HBO2 [Cc] / r2SCAN meta-GGA / maximum electromechanical coupling coefficient k_t² 21.1 % / highest longitudinal piezoelectric charge constant 12.3 pC/N / maximum longitudinal piezoelectric constant e_33 1.92 C m⁻² / max. clamped-film piezoelectric constant e31,f 0.76 C m⁻² / maximum longitudinal piezoelectric voltage coefficient 176.4 mV m/N / highest thin-film figure of merit for energy harvesting (e31,f²/ε) 9.3 GPa
sodium tantalum oxide (NaTaO3) [R3c] / r2SCAN meta-GGA / maximum electromechanical coupling coefficient k_t² 10.8 % / highest longitudinal piezoelectric charge constant 25.5 pC/N / maximum longitudinal piezoelectric constant e_33 5.12 C m⁻² / max. clamped-film piezoelectric constant e31,f 3.48 C m⁻² / maximum longitudinal piezoelectric voltage coefficient 26.2 mV m/N / highest thin-film figure of merit for energy harvesting (e31,f²/ε) 14.3 GPa
zinc-blende MgSe / r2SCAN meta-GGA / maximum electromechanical coupling coefficient k_t² 1.3 % / highest longitudinal piezoelectric charge constant 4.8 pC/N / maximum longitudinal piezoelectric constant e_33 0.25 C m⁻² / max. clamped-film piezoelectric constant e31,f 0.22 C m⁻² / maximum longitudinal piezoelectric voltage coefficient 79.5 mV m/N / highest thin-film figure of merit for energy harvesting (e31,f²/ε) 0.8 GPa